Simulation summary

At the r²SCAN with HSE06 band edges level, praseodymium incorporated on the silver sublattice in silver fluorophosphate [C2/c] (4e (0, 0.03, 0.25), under optimal growth conditions for forming this defect) (remark: further charges may be stable) shows an E_form at the VBM (q = +2) of -0.34 eV. At the r²SCAN with HSE06 band edges level, barium incorporated on the potassium sublattice in KHfS2F [P2_1/m] (growth conditions giving the lowest defect formation energy) (remark: further charges may be stable) shows an E_form at the VBM (q = +1) of -2.23 eV.